Formula & Symmetry & Case & Functional & Remark & Result \\
\hline
orthorhombic Rh$_{3}$CoV$_{2}$ & Cmmm, orthorhombic & - & DFT-r2SCAN & - & ħω_p 4.42 eV; RMS Fermi velocity 3.84 ×10⁵ m/s; electrical resistivity times electron MFP 10.7 ×10⁻¹⁶ Ω m²; minimum plasma frequency 3.94 eV; max. plasma freq. 4.74 eV; electrical resistivity times electron mean free path (ρ·λ) for transport along the best axis 9.36 ×10⁻¹⁶ Ω m² \\
hexagonal PbTi$_{3}$ & P6$_{3}$/mmc, hexagonal & - & optB88-vdW & - & calculated band-gap energy 0.00 eV \\
orthorhombic BiAuNa$_{2}$ & Cmcm, orthorhombic & - & r2SCAN + spin-orbit coupling & The undoped crystal's own electrons and holes change the coefficient by 10 μV/K or more up to 10¹⁸ per cm³ at 300 K, up to 10¹⁹ at 600 K and up to 10²⁰ at 900 K, and the second set's often at heavier doping and lower temperature too. Those values hang on the gap, and on giving electrons and holes the same relaxation time. r2SCAN usually makes a gap too narrow. HSE06 gives these bands a gap of 0.39 eV & σ$_{cc}$/τ at zero doping and T = 300 K 0.066 ×10¹⁸ per Ω m s; σ$_{cc}$/τ at zero doping and T = 600 K 2.2 ×10¹⁸ per Ω m s; σ$_{cc}$/τ at zero doping and T = 900 K 8.6 ×10¹⁸ per Ω m s \\
monoclinic HfO$_{2}$ & - & (Sr$_{\mathrm{Hf}}$ + Y$_{\mathrm{Hf}}$) complex & DFT-HSE06 & - & metastable (2−/3−) triple acceptor level above the valence band 1.17 eV; metastable (2−/3−) triple acceptor level below the conduction band 4.52 eV \\
KLaSe2 & P63/mmc & - & DFT-HSE06 & - & calculated smallest direct gap 3.33 eV; calculated E$_{gap}$ with SO coupling 2.91 eV \\
orthorhombic Au$_{2}$WNb & Pmmm, orthorhombic & - & SCAN & - & density of states N(E) averaged over approximately E$_{F}$ ± 0.2 eV 0.766 states/eV per atom; average v$_{F}$ 4.776 10⁵ m/s \\
monoclinic BaNpP$_{2}$O$_{8}$ & C2/c, monoclinic & - & DFT-r2SCAN & - & average on-site harmonic force constant for barium 65 N/m; average on-site harmonic force constant for neptunium 308 N/m; average on-site harmonic force constant for phosphorus 989 N/m; average on-site harmonic force constant for oxygen 322 N/m \\
ThCr2Si2-type PrNi2As2 & I4/mmm & - & DFT-r2SCAN & - & elastic stiffness constant C$_{11}$ 217 GPa; elastic stiffness constant C$_{12}$ 60.0 GPa; elastic stiffness constant C$_{13}$ 85.0 GPa; elastic stiffness constant C$_{33}$ 129 GPa; elastic stiffness constant C$_{44}$ 65.7 GPa; elastic stiffness constant C$_{66}$ 45.3 GPa \\
a-O-Al (40 at.% Al, balance O) & - & Pt$_{\mathrm{Al}}$ & DFT-HSE06 & this method missed its lab check; a learned potential made the glass; only 2 of 6 sites gave a value & σ of the vertical level E − E$_{V}$ over sites, q = -1 → -2 0.19 eV \\
triclinic Nb$_{3}$CuRbCl$_{9}$ & P$\bar{1}$, triclinic & - & DFT-r2SCAN & - & shear modulus μ 13.2 GPa; Young's modulus E 33.7 GPa; Poisson's ratio 0.27; ρ$_{calc}$ 3.80 g cm⁻³; inverse volume compressibility 24.3 GPa; universal elastic anisotropy (A$_{U}$) 0.73 \\
AgSn & P63/mmc & - & DFT-r2SCAN & - & width of the photon-energy range with hyperbolic dispersion 0.00 eV; interband ε$_{2}$ averaged over 800–2500 nm 49 \\
trigonal Zn$_{3}$Ti$_{2}$Hf & P$\bar{3}$m1, trigonal & - & DFT-r2SCAN & - & mean Bader basin volume V$_{Bader}$ of Hf 16.1 Å3; mean Bader basin volume V$_{Bader}$ of Ti 12.4 Å3; mean Bader basin volume V$_{Bader}$ of Zn 18.5 Å3 \\